DFT results

GdCu8Mg3AlSi3Te4Se12 (space group Pm)
functional: DFT-r2SCAN
remark: the magnetic order is undecided
max. atomic moment: 6.98 μ_B
saturation magnetization: 0.11 T
energy advantage of parallel spin alignment over the best alternative arrangement: -1 meV per magnetic atom

MnNi2 (space group Cmmm)
functional: DFT-r2SCAN
remark: the magnetic order is undecided
max. atomic moment: 3.55 μ_B
saturation magnetization: 1.65 T
Fermi-level spin polarization magnitude: 47 %
energy advantage of parallel spin alignment over the best alternative arrangement: 3 meV per magnetic atom

Ca4Fe9O17 (space group C2)
functional: r²SCAN+rVV10
max. atomic moment: 3.82 μ_B
saturation magnetization: 0.47 T
Fermi-level spin polarization magnitude: 100 %
energy advantage of parallel spin alignment over the best alternative arrangement: -155 meV per magnetic atom

Ti7Sn3H2 (space group Cmmm)
functional: DFT-r2SCAN
remark: the magnetic order is undecided
max. atomic moment: 0.51 μ_B
saturation magnetization: 0.00 T
Fermi-level spin polarization magnitude: 0.00 %
energy advantage of parallel spin alignment over the best alternative arrangement: -3 meV per magnetic atom